Al3O7PrSr (space group Cmm2, No. 35), (021) face by r2SCAN (remark: may be polar) -> surface energy γ 1.56 J m-2
Bi2Ca2CsRb (space group P4mm, No. 99) by MS0 -> volume 45.2 Å3/atom
Cd2Mg2S3Se (space group Pmm2, No. 25) by MACE-MPA-0 (machine-learned potential) -> GH 15.53 GPa, Hill Young's modulus EH 42.19 GPa, polycrystalline Poisson's ratio ν (Hill average) 0.359, longitudinal wave speed cL in a polycrystal 4.405 km/s, transverse sound velocity vt of the polycrystalline aggregate 2.068 km/s, ΘD (elastic) 235.0 K
Mg4HgO5 (space group C2/m) by SG4 -> calculated smallest direct gap 1.963 eV
MoS2, Cl interstitial migration, bulk 2H, q=+1 by HSE06 (remark: this method missed its lab check) -> ΔEm for migration in the (0 0 1) plane 0.00 eV
a-Al0.63Si0.37O0.67N0.67 by r2SCAN+rVV10 (remark: a learned potential made the glass; this method failed its lab check; its conductivities tend to be low) -> thermal conductivity (Allen-Feldman, 300 K) 1.41 W/m-K, thermal diffusivity α at 300 K 0.617 mm²/s
B2Ba2O6Sr (space group R-3m, No. 166) by r2SCAN + spin-orbit coupling -> r2SCAN+SOC band gap 4.17 eV
Ca3N6Th2U (space group C2/m, No. 12) by r2SCAN -> unscreened plasma frequency 1.86 eV, r.m.s. Fermi speed 2.58 ×10⁵ m/s, electrical resistivity times electron MFP 39.7 ×10⁻¹⁶ Ω m², smallest intraband plasma frequency 1.48 eV, largest intraband plasma frequency 2.39 eV, best-axis ρλ 26.4 ×10⁻¹⁶ Ω m²